Simulation summary

compound  space group  case  theory  remark  result
Ga₃PtZr₂  P6₃/mmc  neutral vacant platinum site, 36-atom cell  optB88-vdW  -  density of states within about 0.4 eV of the Fermi level 0.786 states/eV per atom
Zr₄ScSe₈  R3̄m  neutral zirconium antisite on the selenium site (4-fold site), 26-atom cell  r²SCAN  -  density of states within about 0.4 eV of the Fermi level 0.464 states/eV per atom
Cu₄CoZr  F4̄3m  -  GGA-PBEsol  -  density of states within about 0.4 eV of the Fermi level 0.889 states/eV per atom; spin polarisation near the Fermi level -35.79 %; largest spin moment on one atom 0.745 μB
Cr₅V  Cmmm  neutral vacant chromium site (next to 8 Cr), 24-atom cell  vdW-DF-C09  -  density of states within about 0.4 eV of the Fermi level 0.785 states/eV per atom
Co₄La₂SrBaO₁₀  I4/mmm  -  r²SCAN  doubtful: the run may have ended in a false, metastable or unconverged electronic or spin state  density of states within about 0.4 eV of the Fermi level 0.459 states/eV per atom; spin polarisation near the Fermi level -72.50 %; largest spin moment on one atom 2.566 μB; energy of mixing from BaLaCo2O5 and SrLaCo2O5 in the P4/mmm structure 4.242 meV/atom
CuZr₂Si₄  Cmcm  hafnium atom occupying a zirconium lattice site (10-fold site), 12.5% Hf  MS-B86bl  -  density of states within about 0.4 eV of the Fermi level 0.254 states/eV per atom
Zn₂AuZr₃  P4/mmm  -  r²SCAN  -  density of states within about 0.4 eV of the Fermi level 0.732 states/eV per atom; highest zone-centre vibration of the computed cell 242.7 cm⁻¹
BaAuGe  P213  Pt substituting for Au, 25% Pt  GGA-PBEsol  -  density of states within about 0.4 eV of the Fermi level 0.475 states/eV per atom
Ni₉Co₂Rh  P4/mmm  -  r²SCAN  -  density of states within about 0.4 eV of the Fermi level 1.078 states/eV per atom; spin polarisation near the Fermi level -70.68 %; largest spin moment on one atom 2.051 μB
CoZrSi  Pnma  +3% biaxial strain in the (100) plane, other dimensions held  GGA-PBEsol  -  density of states within about 0.4 eV of the Fermi level 0.754 states/eV per atom; energy relative to the unstrained cell 33.30 meV/atom; mean in-plane stress, positive in tension 11.49 GPa
RuNiGe4  I4/mcm  -  DFT-LDA  -  density of states within about 0.4 eV of the Fermi level 0.399 states/eV per atom
Ag₅Eu  P6/mmm  -  PBEsol+SOC  -  density of states within about 0.4 eV of the Fermi level 1.256 states/eV per atom; largest spin moment on one atom 6.553 μB; largest orbital moment on one atom, in size 0.358 μB
La2AuZnSiGe  P3m1  2 + 2 superlattice  r²SCAN  -  density of states within about 0.4 eV of the Fermi level 0.597 states/eV per atom
cubic Laves phase Co₂Nb  -  -  WC  -  density of states within about 0.4 eV of the Fermi level 1.537 states/eV per atom
LaTi2CoIr  Cmcm  -  GGA-PBEsol  -  density of states within about 0.4 eV of the Fermi level 0.872 states/eV per atom; shear modulus (Hill average) 32.81 GPa; Young's modulus (Hill average) 90.88 GPa; highest zone-centre vibration of the computed cell 318.6 cm⁻¹; energy of mixing from LaTi2Ir2 and LaTi2Co2 in the I4/mmm structure -9.878 meV/atom; Poisson's ratio (Hill average) 0.385
Ba2ScPd4Sn3  P-4m2  neutral Sc-on-Pd antisite (site 3 of 3), 30-atom cell  r²SCAN+SOC  -  density of states within about 0.4 eV of the Fermi level 0.609 states/eV per atom